First-principles data

Crystal  Symmetry  System  Method  Result
ZrSbS4  C2/m  -  r2SCAN+rVV10  plasma frequency 2.90 eV; rms Fermi velocity 4.82 ×10⁵ m/s; resistivity times mean free path 31.4 ×10⁻¹⁶ Ω m²; lowest plasma frequency 1.05 eV; highest plasma frequency 4.02 eV; resistivity times mean free path along best axis 18.7 ×10⁻¹⁶ Ω m²
Ge4Se3S  P-1  -  r2SCAN+rVV10  energy of formation -0.23 eV/atom
In2Ba3Ge3  Cmcm  -  DFT (r2SCAN)  electrons per atom (filled shells, Ge 4s) 1.6; band centre from the Fermi level (filled shells, Ge 4s) -7.99 eV; electrons per atom (filled shells, Ge 4p) 3.5; band centre from the Fermi level (filled shells, Ge 4p) -2.02 eV
Al7Ga8SbAs16  I-42m  -  hybrid DFT (HSE06)  calculated band gap 0.33 eV
Fe5Co6Al  Immm  -  DFT (r2SCAN)  shear modulus 122 GPa; Young's modulus 304 GPa; Poisson ratio 0.25; density 7.97 g/cm³; hydrostatic bulk modulus 201 GPa; universal anisotropy index 0.43
ordered IrSn0.75Ge0.25  Pm  -  DFT (r2SCAN)  calculated band gap with spin-orbit coupling 0.00 eV
MgNa3HP2O8  P-1  valence-band holes  HSE06 + SOC  highest power factor over relaxation time (300 K) 15 ×10¹⁰ W/(m K² s); highest power factor over relaxation time (600 K) 28 ×10¹⁰ W/(m K² s); highest power factor over relaxation time (900 K) 32 ×10¹⁰ W/(m K² s)
ordered PbHf0.5Ti0.5O3  Imm2  -  DFT (r2SCAN)  hole mass (harmonic mean over directions) 1.221 m_e; shear modulus (Hill average) 53.02 GPa; Young's modulus (Hill average) 138.7 GPa; Poisson's ratio (Hill average) 0.308; longitudinal speed of sound in a polycrystal 4.703 km/s